With r2SCAN+D4, we obtain for delafossite CuGaO₂ a volume of the conventional unit cell (hexagonal axes, 12 atoms) of 129.4 Å³.